Crystal & Space group & Method & Result \\
\hline
C$_{8}$N$_{4}$S$_{2}$ & Imm2 & r²SCAN+rVV10 & unit cell volume (Z = 2) 490.8 Å³ \\
Ti2MoS5Se & P3m1 & r²SCAN+rVV10 & unit-cell volume (9 atoms) 172.1 Å³ \\
gallium monophosphide & - & GFN1-xTB (tight binding) & volume of the conventional unit cell (Z = 4) 180.3 Å³ \\
silver niobium oxide AgNb$_{3}$O$_{8}$ & C2/c & r²SCAN & cell volume (Z = 4) 602.5 Å³ \\
hafnium iridium bismuth antimonide Hf$_{4}$Ir$_{4}$Bi$_{3}$Sb & P$\bar{4}$3m & GGA-PBEsol & volume of the conventional unit cell 256.8 Å³; number of atoms in the cell 12; volume per atom 21.40 Å³ \\
Ba2Sr2Ag & P4/mmm & AM05 & unit cell volume (5 atoms) 238.5 Å³ \\
Ta$_{4}$BC & P4/mcc & PET-OMAD-S (machine-learned potential) & unit cell volume 156.4 Å³; number of formula units Z 2 \\
strontium manganese bromide SrMnBr$_{4}$ & Cccm & r²SCAN+U+rVV10 & volume of the unit cell (Z = 4) 832.3 Å³ \\
Ca-Zn-Ga-Al compound Ca$_{2}$ZnGa$_{3}$Al$_{4}$ & P$\bar{4}$m2 & GGA-PBEsol & cell volume 194.5 Å³; number of formula units Z 1 \\
scandium sulfide Sc$_{5}$S$_{4}$ & P$\bar{3}$m1 & GGA-PBEsol & volume of the unit cell 162.7 Å³; number of formula units Z 1 \\
LuSc2InN & P4/mmm & WC & cell volume 90.51 Å³; number of formula units Z 1 \\
iron aluminum vanadium silicide Fe$_{6}$Al$_{3}$VSi$_{2}$ & Cmmm & HSE & volume of the unit cell (24 atoms) 259.0 Å³ \\